Calculated properties

Sc2Zn3Sn in Fmmm | DFT (r2SCAN) | total magnetic moment: 0.34 μB per formula unit
GaPd2Nb2 in #139 | DFT (r2SCAN) | total magnetic moment: 0.00 μB per formula unit
Zn3ScAlO6 in R3m | DFT (r2SCAN) | total magnetic moment: 0.00 μB per formula unit
LaPdSb in P63mc | DFT (r2SCAN) | total magnetic moment: 0.00 μB per formula unit
SbS2 in P-1 | r²SCAN+rVV10 | total magnetic moment: 0.00 μB per formula unit
cubic perovskite strontium chromite in #221 | r²SCAN+U | total magnetic moment: 0.00 μB per formula unit
RuCo5 in P-62m | DFT (PBEsol) (remark: another spin order may be lower) | total magnetic moment: 5.87 μB per formula unit
Co4Mn4GeSi3 in #6 | DFT (r2SCAN) | total magnetic moment: 15.94 μB per formula unit
LuMn6Se8 in Fm-3m | DFT (r2SCAN) (remark: not the ground state) | total magnetic moment: 28.97 μB per formula unit
NiLaB in #55 | DFT (r2SCAN) | total magnetic moment: 0.00 μB per formula unit
AlNi8 in #139 | DFT (r2SCAN) | total magnetic moment: 4.07 μB per formula unit
MnPt2 in Cmcm | DFT (r2SCAN) | total magnetic moment: 0.00 μB per formula unit
LiAlS2 (lithium aluminum disulfide) in #33 | PBE0 | total magnetic moment: 0.00 μB per formula unit
TiNi4SiO8 in #216 | DFT (PBEsol) (remark: another spin order may be lower) | total magnetic moment: 8.00 μB per formula unit
LiI (lithium iodide) in #129 | r²SCAN+D4 | total magnetic moment: 0.00 μB per formula unit
Pt2BiKO6 in #12 | DFT (r2SCAN) | total magnetic moment: 0.00 μB per formula unit
Heusler-type trimanganese silicide | DFT (r2SCAN) | total magnetic moment: 1.0 μB per formula unit
L12 PtNi3 in Pm-3m | optB86b-vdW+SOC | total magnetic moment: 2.13 μB per formula unit
Co4RhRuSc2C2 in #139 | DFT (PBEsol) (remark: another spin order may be lower) | total magnetic moment: 0.75 μB per formula unit
PtZn15Cd8Mg8Te32 in #81 | HSEsol | total magnetic moment: 0.00 μB per formula unit
MgLiBN2 in #119 | HSE06+D3 | total magnetic moment: 0.00 μB per formula unit
Be3ZnSe4 in #160 | DFT (r2SCAN) | total magnetic moment: 0.00 μB per formula unit
Mn2CoZn in F-43m | SOGGA (remark: not the ground state) | total magnetic moment: 6.71 μB per formula unit
AlPbCsO4 in #82 | DFT (PBE) | total magnetic moment: 0.00 μB per formula unit